DFT results

- ordered Zr0.5Ti0.5Nb2 (space group P2/m): DFT-r2SCAN C46 8.6 GPa